Simulation summary

We ran r2SCAN+rVV10 on Y4SiTe2S [P2/m, #10] and found that its E_hull is 13 meV per atom, its cohesion energy is 5.45 eV atom⁻¹, its DOS at the Fermi level is 0.36 per eV per atom, its band value of the electronic specific heat coefficient is 6.88 mJ/(mol K²), its D_calc is 5.36 g cm⁻³ and its formation energy per atom including spin-orbit coupling is -1.661 eV atom⁻¹.

When YRu [Pm-3m] is calculated with PBEsol+DMFT, the Sommerfeld parameter γ is 3.490 mJ/(mol K²).

When ordered Ti2Ga0.5Al2.5 [P4/m, #83] is calculated with r2SCAN meta-GGA, the E_hull is 12 meV per atom, the cohesion energy is 4.42 eV atom⁻¹, the DOS at the Fermi level is 0.57 per eV per atom, the band value of the electronic specific heat coefficient is 6.75 mJ/(mol K²) and the D_calc is 4.18 g cm⁻³.

We ran r2SCAN meta-GGA on FeMnCuS4 [P4122, #91] and found that its E_hull is 46 meV per atom, its cohesion energy is 3.99 eV atom⁻¹, its DOS at the Fermi level is 0.07 per eV per atom, its band value of the electronic specific heat coefficient is 1.12 mJ/(mol K²) and its D_calc is 4.21 g cm⁻³.